First-principles data

* LiCrGeO4 in Pnma: PBE+U unit-cell volume 297.1 Å³, number of atoms in the cell 28
* NiCo$_2$Ir$_2$ZnGa$_2$ in P4mm, tetragonal: GGA-PBEsol unit cell volume 98.05 Å³, number of atoms in the cell 8
* SnSiO$_4$ in P2$_1$, monoclinic: MACE-MPA-0 (machine-learned potential) cell volume 225.0 Å³, number of formula units Z 2
* La4InCl5 in C2/m: r2SCAN+rVV10 conventional cell volume (20 atoms) 611.2 Å³, volume per atom 30.56 Å³